r2SCAN predicts that tetragonal Pt₃PdLa₂Si₄ (space group P4̄m2) has a resistivity times mean free path along worst axis of 41.9 ×10⁻¹⁶ Ω m².

r2SCAN with spin–orbit coupling predicts that orthorhombic Fe₅Si (space group Cmmm) has a magnetic anisotropy constant of 0.74 MJ/m³, a magnetic anisotropy energy of 0.064 meV per magnetic atom, a magnetic anisotropy field of 0.89 T, a magnetic hardness parameter of 0.46, a bound on the energy product of 856 kJ/m³ and a spin magnetisation of 2.10 T.

r2SCAN+rVV10 predicts that AuGeTe3 (space group C2/m) has a volume of 30.7 Å³ per atom.

r2SCAN+rVV10 gives a (101)-oriented orthorhombic Au₂CuSr₃ surface (space group Pnma) a work function of 2.69 eV.

r2SCAN+rVV10 with HSE06 band edges gives an interstitial H atom in tetragonal germanium disulfide (space group P4₂/nmc) (in the growth environment that most promotes this defect) a formation energy with Fermi level at valence band top (charge +1) of -0.03 eV and a formation energy with Fermi level at valence band top (charge -1) of 3.48 eV.

r2SCAN gives monoclinic AuRhCa₄ (space group C2/c) a bulk modulus of 35 GPa.

the bands' velocities (r2SCAN, with PBEsol's spin-orbit correction) gives trigonal Zr₃NaTe₆ (space group P3̄1m) (spin-orbit: if heavy) a plasma energy in r2SCAN of 2.40 eV.

r2SCAN+rVV10 with HSE06 band edges predicts that O-site C in trigonal hafnium molybdate (space group P3̄1c) (12i site at (0.05, 0.36, 0.8)) has a zero phonon line (electron capture at charge +4) of 2.34 eV, a relaxation energy (electron capture at charge +4) of 0.94 eV, a mean phonon energy (electron capture at charge +4) of 76 meV, a classical barrier to nonradiative capture (electron capture at charge +4) of 0.51 eV, an emission peak if radiative (electron capture at charge +4) of 1.39 eV and an emission width at 300 K (electron capture at charge +4) of 0.66 eV.

DD-RSH-CAM predicts that Sn-site As in full-Heusler SnTiRu₂ (remark: further charges may be stable) has a transition level above valence band (+1/0) of 0.42 eV and a transition level below conduction band (+1/0) of 0.00 eV.

r2SCAN predicts that tetragonal Al₃CuY (space group I4mm) has a volume of 18.1 Å³ per atom.

r2SCAN+rVV10 predicts that C16H28N2O10PtS4 (space group P-1) has a hole mass (along a) of 3.3 m_e.

HSE06 predicts that rhombohedral ScZn₂BiO₆ (space group R3) has a calculated band gap of 2.92 eV.

r2SCAN with HSE06 band edges predicts that an Al-on-S antisite defect in chalcopyrite copper aluminum disulfide (in the growth environment that most promotes this defect) has a formation energy with Fermi level in mid gap of 4.66 eV.

r2SCAN gives monoclinic Y₆SiSe₂S₃ (space group C2/m) an interband ε2 (3 eV) of 5.1 and an interband ε2 (5 eV) of 4.9.

r2SCAN gives tetragonal MnCaSi (space group P4/nmm) a hole mass (in the ab plane) of 0.25 m_e and a hole mass (along c) of 10 m_e.

r2SCAN gives a defect pair of the In vacancy and the O vacancy in bixbyite indium oxide (space group Ia3̄) a metastable transition level above valence band (+1/0) of 0.56 eV and a metastable transition level above valence band (0/-1) of 0.74 eV.